Simulation summary

Ta-Mo-Cu-Pt compound TaMoCuPt (Pmmm, No. 47) / PBEsol / unit-cell volume: 58.90 Å³ / number of atoms in the cell: 4
Y4AlSiNO8 (P21/c) / r2SCAN / cell volume: 808.7 Å³ / number of atoms in the cell: 60
Cu6S2Se (I4/mmm, No. 139) / r2SCAN / conventional cell volume: 265.3 Å³ / number of formula units Z: 2 / volume per atom: 14.74 Å³
Ti2WZn (Fm-3m) / PBEsol / unit cell volume: 243.1 Å³ / number of formula units Z: 4